When Y2NbC2 (yttrium niobium carbide) [No. 15] is calculated with DFT-r2SCAN, the colour CIELAB (L*) is 64, the colour CIELAB (a*) is 3, the colour CIELAB (b*) is -3 and the colour CIELAB (C*) is 4.
When La2Pd3Zn4Sn [P-4m2] is calculated with DFT-r2SCAN, the colour CIELAB (L*) is 80, the colour CIELAB (a*) is -2, the colour CIELAB (b*) is 7 and the colour CIELAB (C*) is 7.
When ZrTiCu2Ge4 (zirconium titanium copper germanide) [No. 99] is calculated with DFT-r2SCAN, the colour CIELAB (L*) is 79, the colour CIELAB (a*) is -1, the colour CIELAB (b*) is 3 and the colour CIELAB (C*) is 3.
We ran DFT-r2SCAN on Dy2Al3Si2 (dysprosium aluminum silicide) [No. 12] and found that its colour CIELAB (L*) is 80, its colour CIELAB (a*) is 0.00, its colour CIELAB (b*) is -1 and its colour CIELAB (C*) is 1.
When ThPtAs [P3m1] is calculated with DFT-r2SCAN, the colour CIELAB (L*) is 72, the colour CIELAB (a*) is 2, the colour CIELAB (b*) is 2 and the colour CIELAB (C*) is 3.
When intermetallic Mg3Cu4Al7 [No. 12] is calculated with DFT-r2SCAN, the colour CIELAB (L*) is 88, the colour CIELAB (a*) is 1, the colour CIELAB (b*) is -2 and the colour CIELAB (C*) is 3.
We ran DFT-r2SCAN on La2Rh3PdSi4 (lanthanum rhodium palladium silicide) [No. 115] and found that its colour CIELAB (L*) is 73, its colour CIELAB (a*) is 6, its colour CIELAB (b*) is 6 and its colour CIELAB (C*) is 9.
We ran DFT-r2SCAN on Au12Zn3In [P4/mmm] and found that its colour CIELAB (L*) is 82, its colour CIELAB (a*) is 6, its colour CIELAB (b*) is 6 and its colour CIELAB (C*) is 8.
We ran DFT-r2SCAN on trimolybdenum phosphide (Mo3P) [No. 121] and found that its colour CIELAB (L*) is 83, its colour CIELAB (a*) is -1 and its colour CIELAB (b*) is 2.
When HfTi6Mn2 [C2/m] is calculated with DFT-r2SCAN, the colour CIELAB (L*) is 80, the colour CIELAB (a*) is 1, the colour CIELAB (b*) is -3 and the colour CIELAB (C*) is 3.
When intermetallic Zr6MoRh [No. 139] is calculated with DFT-r2SCAN, the colour CIELAB (L*) is 81, the colour CIELAB (a*) is -2, the colour CIELAB (b*) is 1 and the colour CIELAB (C*) is 2.
When intermetallic Y2MgPt4Zn3 [No. 115] is calculated with DFT-r2SCAN, the colour CIELAB (L*) is 82, the colour CIELAB (a*) is -4, the colour CIELAB (b*) is 16 and the colour CIELAB (C*) is 16.
When Ca2PdAl6 [P-3m1] is calculated with DFT-r2SCAN, the colour CIELAB (L*) is 82, the colour CIELAB (a*) is 2, the colour CIELAB (b*) is -1 and the colour CIELAB (C*) is 2.
When intermetallic La2Zn2Sn [No. 127] is calculated with DFT-r2SCAN, the colour CIELAB (L*) is 82, the colour CIELAB (a*) is -1, the colour CIELAB (b*) is 6 and the colour CIELAB (C*) is 7.
We ran DFT-r2SCAN on intermetallic LaAu10Al2 [No. 69] and found that its colour CIELAB (L*) is 86, its colour CIELAB (a*) is 0.00, its colour CIELAB (b*) is 8 and its colour CIELAB (C*) is 8.
When Y3Sn2Si2 (yttrium tin silicide) [No. 12] is calculated with DFT-r2SCAN, the colour CIELAB (L*) is 74, the colour CIELAB (a*) is 1, the colour CIELAB (b*) is 0.00 and the colour CIELAB (C*) is 1.
When Sr2AgAl3Ge4 [P-4m2] is calculated with DFT-r2SCAN, the colour CIELAB (L*) is 77, the colour CIELAB (a*) is -1, the colour CIELAB (b*) is -3 and the colour CIELAB (C*) is 3.
When intermetallic TiNbMnRu [No. 99] is calculated with DFT-r2SCAN, the colour CIELAB (L*) is 82, the colour CIELAB (a*) is -2, the colour CIELAB (b*) is 1 and the colour CIELAB (C*) is 2.
We ran DFT-r2SCAN on intermetallic Er2Pd2Pb [No. 127] and found that its colour CIELAB (L*) is 77, its colour CIELAB (a*) is 1, its colour CIELAB (b*) is -1 and its colour CIELAB (C*) is 1.
When intermetallic Y12Zn6Sn [No. 204] is calculated with DFT-r2SCAN, the colour CIELAB (L*) is 81, the colour CIELAB (a*) is 0.00, the colour CIELAB (b*) is 6 and the colour CIELAB (C*) is 6.
When intermetallic Ba3MgIn [No. 63] is calculated with DFT-r2SCAN, the colour CIELAB (L*) is 81, the colour CIELAB (a*) is -11, the colour CIELAB (b*) is 6 and the colour CIELAB (C*) is 12.
We ran DFT-r2SCAN on intermetallic Y4RuIr3 [No. 123] and found that its colour CIELAB (L*) is 74, its colour CIELAB (a*) is 7, its colour CIELAB (b*) is 15 and its colour CIELAB (C*) is 17.
We ran DFT-r2SCAN on Hf2RuSi2 (hafnium ruthenium silicide) [No. 12] and found that its colour CIELAB (L*) is 75, its colour CIELAB (a*) is 0.00, its colour CIELAB (b*) is 1 and its colour CIELAB (C*) is 1.
We ran DFT-r2SCAN on CuNiCoS4 (copper nickel cobalt sulfide) [No. 74] and found that its colour CIELAB (L*) is 74, its colour CIELAB (a*) is -3, its colour CIELAB (b*) is -1 and its colour CIELAB (C*) is 3.